First-principles data

According to r2SCAN meta-GGA, KYbSiS4 (P21) has a B/G of 1.65, a longitudinal wave velocity of 3.68 km s⁻¹, a vt of 2.13 km s⁻¹, a mean sound speed of 2.37 km s⁻¹, a Debye temperature θD of 242 K and a minimum phonon thermal conductivity of 0.52 W/m·K.